DFT results

According to r2SCAN, tetragonal RbBaSnNbO6 (space group P4/nmm) has an ε∞ (r2SCAN) of 4.58. According to r2SCAN, rhombohedral Ca2YbCd2As2Se2 (space group R-3m) has an ε∞ (r2SCAN) of 12.47. At the r2SCAN level, orthorhombic BaAu2SnTe4 (space group C2221) shows an ε∞ (r2SCAN) of 9.66. According to r2SCAN, Na2B4O7 (space group I41cd) has an ε∞ (r2SCAN) of 2.41. According to r2SCAN, monoclinic Er3ScS6 (space group P21/m) has an ε∞ (r2SCAN) of 6.86. At the r2SCAN level, monoclinic BaBi2O4 (space group C2/m) shows an ε∞ (r2SCAN) of 4.00. According to r2SCAN, tetragonal CaTe3O8 (space group P42/m) has an ε∞ (r2SCAN) of 4.78. At the r2SCAN level, orthorhombic CdAsP (space group I212121) shows an ε∞ (r2SCAN) of 11.10. At the r2SCAN level, monoclinic CaV2O6 (space group C2/m) shows an ε∞ (r2SCAN) of 3.74. According to r2SCAN, WS2 (space group P31m) has an ε∞ (r2SCAN) of 17.97. Experiment gives WS2 (3R, R3m) an electronic permittivity of 19 (in the basal plane, 298 K, derived from reflectance at 0.83 um).